Calculated properties

r2SCAN meta-GGA run on orthorhombic Co2MgSc6 (space group No. 71) finished: shear modulus = 24.1 GPa, E = 64.5 GPa, lateral contraction ratio ν = 0.34, mass per unit volume = 3.71 g/cm³, bulk modulus −V(∂P/∂V) = 65.8 GPa, A_U = 0.81
AM05 run on tetragonal HgPb4S3Se2 (space group No. 139) (remark: doubtful: it includes the strain energy of another functional's geometry) finished: formation enthalpy = -0.38 eV/atom